Simulation summary

InGa3BAs5 in Cm was studied in r2SCAN+D3(BJ)-ATM, where its hole eff. mass (directional harmonic avg.) equals 0.119 m_e and its mixing energy relative to InGa₄As₅ and InB₄As₅ in the Imm2 structure equals 49.92 meV/atom. CdMn₅Al₄As₄Se₆ in R3m was studied in r2SCAN, where its Λ_50 at 300 K (phonon BTE, r2SCAN) equals 56.0 nm and its four-phonon (4ph) share of scattering among the phonons responsible for heat transport at 300 K from the Peierls–Boltzmann equation in r2SCAN equals 21.0 %. Cu₂InBSe₄ in Aem2 was studied in BLYP+D3(BJ) (remark: doubtful: it includes the strain energy of another functional's geometry), where its formation energy from the elements equals -0.2 eV per atom. Within r2SCAN, ScSbO₄ in Cmmm (ε_[010] = -0.8%, uniaxial) is found to have a lowest zone-center optical phonon frequency (negative if imaginary) of 119.9 cm^-1, an isotropic average of the lattice thermal conductivity tensor at 300 K of 37.59 W m⁻¹ K⁻¹ and a mean κ_lat of the monoisotopic crystal at T = 300 K of 37.82 W m⁻¹ K⁻¹. Within r2SCAN+rVV10, BaGdAgS₃ in Cmcm (at a temperature of 300 K) is found to have a lattice contribution to the thermal conductivity parallel to a of 3.2 W m⁻¹ K⁻¹, a lattice thermal conductivity κ_l in the b direction of 1.5 W m⁻¹ K⁻¹ and a phonon thermal conductivity parallel to c of 1.8 W m⁻¹ K⁻¹. Co on Sn's site in Cu2CdSnSe2S2 in Fmm2 (in the growth that favours it most) was studied in r2SCAN with HSE06 band edges, where its defect formation energy at the valence band maximum (q = -1) equals 1.50 eV and its defect formation energy at the valence band maximum (q = -2) equals 2.40 eV. Within r2SCAN+rVV10, platinum(IV) sulfate (Pt(SO₄)₂) in C2/m is found to have an electron effective mass at 4° from the c axis of 1.6 m_e, an electron effective mass at 4° from the normal to the bc plane of 3.1 m_e and an effective electron mass in the b direction of 7.8 m_e. lithium indium telluride (LiInTe₂) in P3̄m1 (+1.5% strain along [112̄0], no Poisson relaxation) was studied in LDA, where its lowest zone-center optical phonon frequency (negative if imaginary) equals 88.08 cm^-1. Copper on the palladium site in Mg₅PdZn₂ in Fmmm (substitution level 1/4) was studied in PBEsol (remark: doubtful: the k-mesh, or the interpolation on it, may be too coarse), where its unit-cell parameter a equals 9.679 Å, its b-axis lattice constant equals 9.785 Å and its lattice parameter c equals 12.51 Å. Within r2SCAN, ZrMn₄Al in F4̄3m is found to have a partial DOS of Zr 4d states at E_F per eV and Zr atom of 0.63, a partial DOS of Mn 3d states at E_F per eV and Mn atom of 0.67 and a partial DOS of Al 3p states at E_F per eV and Al atom of 0.31. Holes in TaPtAl in F-43m was studied in r2SCAN with spin–orbit coupling (remark: The undoped crystal's own electrons and holes change the coefficient by 10 μV/K or more up to 10¹⁸ per cm³ at 600 K and up to 10¹⁹ at 900 K, and the second set's often at heavier doping and lower temperature too. Those values hang on the gap, and on giving electrons and holes the same relaxation time. HSE06 gives these bands a gap of 1.12 eV), where its thermopower S with 1e+18 carriers/cm³ at 300 K equals 568 μV K⁻¹, its thermopower S with 1e+19 carriers/cm³ at 300 K equals 370 μV K⁻¹, its thermopower S with 1e+20 carriers/cm³ at 300 K equals 184 μV K⁻¹ and its thermopower S with 1e+21 carriers/cm³ at 300 K equals 44 μV K⁻¹. YTaN₂O in P4mm was studied in BEEF-vdW, where its formation energy from the elements equals -1.8 eV per atom. Within r2SCAN, Sc₂MgAu₄Ga in R3̄m is found to have a per-atom electron population of the occupied Ga(4p) states of 2.7 and an E_F-referenced center of mass of the occupied Ga 4p partial DOS of -3.36 eV. Within HSE06 with spin–orbit coupling, holes in portlandite slaked lime is found to have a thermopower S with 1e+18 carriers/cm³ at 900 K of 846 μV K⁻¹, a thermopower S with 1e+19 carriers/cm³ at 900 K of 647 μV K⁻¹, a thermopower S with 1e+20 carriers/cm³ at 900 K of 450 μV K⁻¹ and a thermopower S with 1e+21 carriers/cm³ at 900 K of 258 μV K⁻¹. Within PBEsol, Sr₂AuSb in P4/mmm is found to have a compression modulus of 42 GPa. Tl4Pm3ErS8 in R-3m was studied in r2SCAN+rVV10 shifted to the HSE06 gap, where its ordinary refractive index at 589 nm equals 2.75 and its RI at 589 nm (along c) equals 2.82. Aluminum on the manganese site in manganese selenide (MnSe) in I4̄m2 (substitution level 1/16) was studied in PBEsol+DMFT, where its long-time d-shell moment in the paramagnet (maximum over sites) equals 4.792 μB and its maximum short-time (τ = 0) d-shell moment equals 4.814 μB. SrAg3Zn2 in Cmcm was studied in r2SCAN, where its mean atoms-in-molecules (AIM) basin volume for Sr equals 21.2 Å^3, its mean atoms-in-molecules (AIM) basin volume for Ag equals 23.5 Å^3 and its mean atoms-in-molecules (AIM) basin volume for Zn equals 17.0 Å^3. oxygen difluoride (OF₂) in Pnma was studied in r2SCAN+rVV10, where its distance to the convex hull equals 82 meV/atom, its energy of cohesion equals 1.57 eV per atom and its crystallographic density D_x equals 2.28 g/cc. Pnma NiGe(001) on I41/a CaZnF4(001) was studied in r2SCAN+rVV10 (remark: this method failed a lab check: work of separation), where its work of separation W_sep equals 0.59 J m⁻². Within r2SCAN, Ba₂Au₃Bi in Fmmm is found to have a N(E_F) with SOC of 0.34 per eV per atom. Within r2SCAN+rVV10, C14H20N2O2S in P21 is found to have a distance to the convex hull of 162 meV/atom, an energy of cohesion of 4.61 eV per atom and a crystallographic density D_x of 1.45 g/cc. Ta₆Nb₃Pt in P2₁/m was studied in r2SCAN, where its ρλ figure of merit along the worst transport axis equals 17.2 ×10⁻¹⁶ Ω m². Within r2SCAN+rVV10, perovskite SrBiO₃(011) grown on hexagonal AlN(101̄0) is found to have a work of separation W_sep of 2.11 J m⁻², a shortest nearest-neighbour distance across the interface of 1.83 Å and a dipole-induced potential shift at the interface of -2.58 eV. Within r2SCAN+rVV10, Zn₃In₂Se₆ in P3m1 is found to have a mean energy of the filled selenium 4p states measured from the valence band edge of -3.39 eV. CuInAl₃GaO₈ in R3m (under biaxial strain of -1% in the (0001) plane) was studied in HSE06, where its unit-cell parameter a equals 5.753 Å, its lattice parameter c equals 14.64 Å, its crystallographic density D_x equals 5.425 g/cc, its average nearest-neighbor distance equals 1.924 Å, its shortest O–neighbor distance in the first coordination shell equals 1.883 Å and its longest center-to-vertex distance in the O coordination polyhedron equals 2.038 Å. amorphous Si91Zr9 oxynitride with 50% N was studied in r2SCAN+rVV10 (remark: a learned potential made the glass), where its amorphous limit of thermal conductivity (Cahill–Pohl) at 300 K equals 1.3 W m⁻¹ K⁻¹, its high-temperature amorphous limit of thermal conductivity (Cahill–Pohl) equals 1.7 W m⁻¹ K⁻¹, its longitudinal speed of sound equals 7.74 km/s and its shear sound velocity equals 4.45 km/s. Within SG4, Sc2RhPd in Fm-3m is found to have a cell volume per atom of 17 Å³/atom. A neutral vacant nitrogen site in Ti₂CN in P4/mmm (nitrogen chemical potential at its upper limit) was studied in r2SCAN, where its ΔE_f without atomic relaxation equals 3.69 eV and its change in net magnetic moment equals 0.0 μB. C14H8O3 in C2/c was studied in r2SCAN+rVV10 shifted to the HSE06 gap, where its static refractive index n(0) equals 1.97, its electronic dielectric constant equals 3.88, its optical constant n at 589 nm equals 2.12, its static electronic birefringence equals 0.651, its optical birefringence at 589 nm equals 0.900 and its Abbe value equals 5.7. Within r2SCAN+rVV10, Ca₂MgSn₃Te₆ in C2/m is found to have an elastic tensor component C46 of -6.9 GPa. Within r2SCAN+U, Co₂VO₃(PO₄) in Cm is found to have a Curie–Weiss θ of 18 K.